Computed values

MoCuAl4 [I4/mmm], neutral Mo vacancy, 24-atom cell, from the pure elements
functional: AM05
remark: doubtful: it includes the strain energy of another functional's geometry
energy of formation: 3.6 eV

Sn3Ge3Si8 [P1], neutral Ge-on-Si antisite (site 2 of 8), 42-atom cell, from the pure elements
functional: DFT-r2SCAN
remark: doubtful: it includes the strain energy of another functional's geometry
energy of formation: 0.0 eV

Ag2CdSiS4 [Pmn21], neutral Ag vacancy, Ag-rich
functional: DFT-r2SCAN
energy of formation: 0.8 eV

boron carbide (B13C2), neutral carbon vacancy (VC), C-rich regime
functional: DFT-r2SCAN
energy of formation: 2.1 eV

ZnSb2Te [R3m], neutral H interstitial, 28-atom cell, from the pure elements
functional: rVV10
energy of formation: 1.2 eV

HfZrAg [P4/nmm, tetragonal], neutral hafnium vacancy (VHf), 24-atom supercell, referenced to the pure elements
functional: DFT-PBEsol
energy of formation: 2.7 eV

In2GaPAs2 [P1, triclinic], neutral antisite gallium on the indium sublattice (GaIn) (site 2 of 3), 36-atom supercell, referenced to the pure elements
functional: DFT-PBEsol
energy of formation: -0.2 eV

LaY3Pd12 [P4/mmm, tetragonal], neutral antisite lanthanum on the yttrium sublattice (LaY) (site 1 of 2), 32-atom supercell, referenced to the pure elements
functional: PET-MAD-S 1.6 (machine-learned potential)
energy of formation: 0.2 eV

MgHfTi2O7 [C2, monoclinic], neutral interstitial lithium atom (Li_i), 33-atom supercell, referenced to the pure elements
functional: DFT-PBEsol
energy of formation: -0.6 eV

In4AsP3 [Amm2, orthorhombic], neutral phosphorus vacancy (VP), 4d site (0, 0.25, 0.62), under P-rich conditions
functional: r2SCAN+rVV10
energy of formation: 2.9 eV

Y4CSn2 [I4/mmm, tetragonal], neutral carbon vacancy (VC), 35-atom supercell, referenced to the pure elements
functional: DFT-r2SCAN
energy of formation: 1.8 eV

ZrNiH3 [Cmcm], neutral Zr vacancy, Zr-rich
functional: DFT-r2SCAN
energy of formation: 3.8 eV